Computed values

| Formula | Space group | System | Theory | Remark | Result |
|---|---|---|---|---|---|
| MoTe<sub>2</sub> monolayer/NbC(100) interface | - | - | r2SCAN+rVV10 | - | rigid work of separation 0.797 J/m2; vertical separation d<sub>z</sub> at the interface 3.06 angstrom; WF of the contact 3.68 eV; sheet-induced vacuum level shift 0.244 eV |
| In<sub>2</sub>Sr<sub>3</sub>Ba | Pmc2<sub>1</sub>, #26 | - | r²SCAN | - | Bader partial charge averaged over Ba sites 1.01 e; Bader partial charge averaged over Sr sites 1.20 e; Bader partial charge averaged over In sites -2.31 e |
| MnCo3Ga2 | P-3m1 | - | MACE-MPA-0 (machine-learned potential) | - | mean atomic volume 11.9 Å³ per atom |
| Fe6NiPt | Cmmm | - | r²SCAN | - | magnetization M 2.32 μB per atom |
| C<sub>8</sub>H<sub>8</sub>Cl<sub>4</sub>N<sub>4</sub>Zn | Cmcm, #63 | - | r2SCAN+rVV10 | - | electron effective mass along [001] 1.1 m0; effective electron mass in the b direction 12 m0 |
| Cu<sub>3</sub>PdAg<sub>4</sub> | C2/m, #12 | - | PBEsol | - | calculated energy band gap 0.00 eV |
| KAgBeCl4 | P21/m | - | r2SCAN+rVV10 | - | electron effective mass along a direction 9° from the reciprocal axis c* 0.58 m0; electron mass transverse to that direction 0.47 m0 |
| AlAs2GaIn2Sb2 | Pm | - | PET-OMAD-S (machine-learned potential) | - | lowest ω<sub>opt</sub>(Γ) (< 0 if imaginary) 40.98 1/cm |
| CoRbAsO<sub>4</sub> | R-3, #148 | - | r2SCAN+U | - | magnetization M 0.00 μB per atom |
| MoZr<sub>2</sub>S<sub>6</sub> | C2/m, #12 | - | TASK | - | magnetization M 0.22 μB per atom |
| Zn<sub>3</sub>CaCs<sub>2</sub>F<sub>12</sub> | R-3m, #166 | - | r²SCAN | - | formation energy per atom -2.72 eV atom⁻¹ |
| kesterite Cu2ZnGeS4 | I-4 | - | r²SCAN | signs depend on the cell's orientation | piezoelectric stress constant (e<sub>14</sub>) -0.10 C/m2; piezoelectric stress constant (e<sub>15</sub>) -0.03 C/m2; piezoelectric stress constant (e<sub>31</sub>) -0.04 C/m2; piezoelectric stress constant (e<sub>36</sub>) -0.09 C/m2 |
| Nb3Si | I-4 | (100) surface, ending in Nb over Si | r²SCAN | - | surface energy per unit area 2.54 J/m2 |
| lithium hexafluorohafnate (Li<sub>2</sub>HfF<sub>6</sub>) | P-31m, #162 | - | r²SCAN | - | ω<sub>LO</sub>,max 607 1/cm |
| a-Ti<sub>0.6</sub>Si<sub>0.4</sub>O<sub>2</sub>/Si | - | - | r2SCAN with hybrid band edges | a learned potential made the glass; this method failed its lab check | conduction band offset ΔE<sub>c</sub> (positive if lower in the semiconductor) 0.97 eV; valence band offset ΔE<sub>v</sub> (positive if lower in the insulator) 4.032 eV |
| AlGa<sub>2</sub>In<sub>2</sub>As<sub>5</sub> | I-4m2, #119 | - | PET-OMAD-S (machine-learned potential) | - | C<sub>44</sub> 38.78 GPa; Hill-averaged Poisson ratio 0.286; Vickers hardness predicted by an empirical model 4.499 GPa; polycrystalline longitudinal sound velocity 4.398 km/s; aggregate shear-wave velocity V<sub>S</sub> 2.406 km/s; elastic-constant Debye temperature T<sub>D</sub> 273.6 K |